formula & space group & functional & unit cell volume [Å³] & number of atoms in the cell \\
\hline
BaCuSi4O10 & P4/ncc & r2SCAN+U & 905.6 & 64 \\